Calculated properties

C13H12Br2N4OPb (space group No. 2); r2SCAN+rVV10; elastic constant C11: 29.4 GPa; elastic constant C12: 14.6 GPa; elastic constant C13: 15.3 GPa; elastic constant C22: 26.5 GPa; elastic constant C23: 20.1 GPa; elastic constant C33: 27.2 GPa
praseodymium gallate (space group No. 62); DFT (r2SCAN); elastic constant C11: 253 GPa; elastic constant C12: 116 GPa; elastic constant C13: 128 GPa; elastic constant C22: 289 GPa; elastic constant C23: 150 GPa; elastic constant C33: 331 GPa
SrZn(SeO3)2 (space group P21/c); DFT (r2SCAN); elastic constant C44: 19.4 GPa; elastic constant C55: 19.0 GPa; elastic constant C66: 25.5 GPa; elastic constant C15: -4.2 GPa; elastic constant C25: -2.5 GPa; elastic constant C35: -15.5 GPa
Sc6Sb2Te3Se (space group No. 12); DFT (r2SCAN); elastic constant C44: 67.3 GPa; elastic constant C55: 34.6 GPa; elastic constant C66: 29.2 GPa; elastic constant C15: 13.5 GPa; elastic constant C25: -7.4 GPa; elastic constant C35: -6.8 GPa
Sc3C2 (space group No. 167); DFT (r2SCAN); elastic constant C11: 212 GPa; elastic constant C12: 98.7 GPa; elastic constant C13: 81.5 GPa; elastic constant C33: 232 GPa; elastic constant C44: 70.2 GPa; elastic constant C14: 0.2 GPa
Sc3Pt2 (space group P-3m1); DFT (r2SCAN); elastic constant C11: 176 GPa; elastic constant C12: 84.8 GPa; elastic constant C13: 89.7 GPa; elastic constant C33: 175 GPa; elastic constant C44: 60.3 GPa; elastic constant C14: -15.1 GPa
La2W2Si2C (space group C2/m); DFT (r2SCAN); elastic constant C46: 3.7 GPa
stannite-type copper zinc germanium selenide; DFT (r2SCAN); elastic constant C11: 93.0 GPa; elastic constant C12: 55.4 GPa; elastic constant C13: 55.8 GPa; elastic constant C33: 92.9 GPa; elastic constant C44: 41.9 GPa; elastic constant C66: 41.1 GPa
Y11Ni4Al9 (space group Cmmm); DFT (r2SCAN); elastic constant C11: 139 GPa; elastic constant C12: 38.7 GPa; elastic constant C13: 49.7 GPa; elastic constant C22: 132 GPa; elastic constant C23: 55.1 GPa; elastic constant C33: 106 GPa
InGa3Sn (space group No. 2); DFT (r2SCAN); elastic constant C24: 14.4 GPa; elastic constant C25: 1.6 GPa; elastic constant C26: -7.2 GPa; elastic constant C34: -0.3 GPa; elastic constant C35: 1.1 GPa; elastic constant C36: 0.4 GPa
CsCrP2O7 (space group P21/c); r2SCAN+U; elastic constant C44: 35.2 GPa; elastic constant C55: 46.3 GPa; elastic constant C66: 73.1 GPa; elastic constant C15: -1.8 GPa; elastic constant C25: 4.1 GPa; elastic constant C35: 3.2 GPa
Pt2NiGa (space group No. 123); DFT (r2SCAN); elastic constant C11: 328 GPa; elastic constant C12: 174 GPa; elastic constant C13: 178 GPa; elastic constant C33: 294 GPa; elastic constant C44: 101 GPa; elastic constant C66: 135 GPa
ScMg2Sb (space group No. 123); DFT (r2SCAN); elastic constant C11: 99.3 GPa; elastic constant C12: 48.3 GPa; elastic constant C13: 36.1 GPa; elastic constant C33: 80.7 GPa; elastic constant C44: 41.0 GPa; elastic constant C66: 42.7 GPa
La2Mg4IrAu (space group Amm2); DFT (r2SCAN); elastic constant C44: 17.8 GPa; elastic constant C55: 32.6 GPa; elastic constant C66: 49.2 GPa
Fe6O5F7 (space group No. 1); r2SCAN+U; elastic constant C44: 56.0 GPa; elastic constant C55: 78.6 GPa; elastic constant C66: 93.9 GPa; elastic constant C14: 10.1 GPa; elastic constant C15: -11.1 GPa; elastic constant C16: -10.8 GPa
CoNi3 (space group No. 65); DFT (r2SCAN); elastic constant C11: 412 GPa; elastic constant C12: 175 GPa; elastic constant C13: 79.8 GPa; elastic constant C22: 308 GPa; elastic constant C23: 164 GPa; elastic constant C33: 414 GPa
Cr4SnS8 (space group No. 216); DFT (r2SCAN); elastic constant C11: 91.1 GPa; elastic constant C12: 45.1 GPa; elastic constant C44: 41.9 GPa
Zr2PdZn16 (space group No. 160); DFT (r2SCAN); elastic constant C11: 207 GPa; elastic constant C12: 77.2 GPa; elastic constant C13: 67.2 GPa; elastic constant C33: 207 GPa; elastic constant C44: 60.7 GPa; elastic constant C14: -2.8 GPa
CaSn2 (space group No. 166); DFT (r2SCAN); elastic constant C11: 78.0 GPa; elastic constant C12: 23.0 GPa; elastic constant C13: 22.0 GPa; elastic constant C33: 78.7 GPa; elastic constant C44: 30.3 GPa; elastic constant C14: 1.8 GPa
Hf7ZrO16 (space group No. 1); DFT (r2SCAN); elastic constant C24: -0.2 GPa; elastic constant C25: -1.7 GPa; elastic constant C26: 2.1 GPa; elastic constant C34: -0.4 GPa; elastic constant C35: 0.3 GPa; elastic constant C36: 18.2 GPa
Ba2Ge5Si3O18 (space group No. 174); DFT (r2SCAN); elastic constant C11: 197 GPa; elastic constant C12: 71.9 GPa; elastic constant C13: 89.3 GPa; elastic constant C33: 245 GPa; elastic constant C44: 56.6 GPa
GdPSeS3 (space group No. 11); r2SCAN+rVV10; elastic constant C46: 3.7 GPa
Zr3NbMn8 (space group No. 8); DFT (r2SCAN); elastic constant C11: 185 GPa; elastic constant C12: 24.7 GPa; elastic constant C13: 39.5 GPa; elastic constant C22: 203 GPa; elastic constant C23: 13.6 GPa; elastic constant C33: 193 GPa
Sr2Pd4Zn3Ge (space group No. 115); DFT (r2SCAN); elastic constant C11: 115 GPa; elastic constant C12: 49.1 GPa; elastic constant C13: 81.8 GPa; elastic constant C33: 106 GPa; elastic constant C44: 26.7 GPa; elastic constant C66: 3.2 GPa
Sc2NbRu5Si2 (space group P4/mbm); DFT (r2SCAN); elastic constant C11: 323 GPa; elastic constant C12: 159 GPa; elastic constant C13: 140 GPa; elastic constant C33: 382 GPa; elastic constant C44: 110 GPa; elastic constant C66: 121 GPa
SrFeF6 (space group P-1); r2SCAN+U; elastic constant C45: -2.0 GPa; elastic constant C46: 9.8 GPa; elastic constant C56: 12.2 GPa
YGaO3 (space group P63/mmc); DFT (r2SCAN); elastic constant C11: 256 GPa; elastic constant C12: 122 GPa; elastic constant C13: 152 GPa; elastic constant C33: 260 GPa; elastic constant C44: 113 GPa
Rb2PtBrCl3 (space group Amm2); r2SCAN+rVV10; elastic constant C44: 11.2 GPa; elastic constant C55: 10.5 GPa; elastic constant C66: 10.1 GPa
Hf2Pt2Cu2InAl (space group P-4m2); DFT (r2SCAN); elastic constant C11: 246 GPa; elastic constant C12: 103 GPa; elastic constant C13: 156 GPa; elastic constant C33: 193 GPa; elastic constant C44: 68.5 GPa; elastic constant C66: 16.9 GPa
Na2In2SeS3 (space group No. 5); r2SCAN+rVV10; elastic constant C44: 7.0 GPa; elastic constant C55: 9.2 GPa; elastic constant C66: 11.6 GPa; elastic constant C15: -13.2 GPa; elastic constant C25: 0.1 GPa; elastic constant C35: -7.3 GPa
La6PtZn5 (space group Cmmm); DFT (r2SCAN); elastic constant C44: 23.8 GPa; elastic constant C55: 29.5 GPa; elastic constant C66: 17.8 GPa
SrMnF5 (space group No. 15); r2SCAN+U; elastic constant C46: -9.9 GPa